Calculated properties

According to Boltzmann transport in two models of scattering (r2SCAN's bands fitted to HSE06's, with spin-orbit coupling), β-BiI has a two-signed Seebeck coefficient at 600 K of -26 μV/K.